Simulation summary

r²SCAN+DMFT at 600 K gives Ru2O5 in Pnma, #62 (double counting: following, bands: r2scan, kelvin: 600) a smaller of the magnetic-ion shares of the valence and conduction band edge states in DMFT, taken as 0 when no gap exists or a wide band sets it of 0.00 %.

DFT (r2SCAN) predicts that SnAuSb in P3m1, #156 (at 3 GPa) has a volumetric strain of -4.040 %.

r²SCAN+rVV10 and r²SCAN predicts that rhombohedral CsGeCl3 has an electron–LO-phonon coupling constant α_e of 3.13, an electron polaron binding energy of 80 meV, an electron-polaron mass m_pol of 1.2 m_0, a hole Fröhlich coupling constant of 1.97, an E_b (hole polaron) of 50 meV and a hole effective mass including the polaron correction of 0.34 m_0.

DFT (r2SCAN) predicts that a (001) slab of Hf2MgO5 in Cmcm, #63 (top layer half a plane of MgO, then O, from the bulk band edges) has a surface IP of 6.3 eV.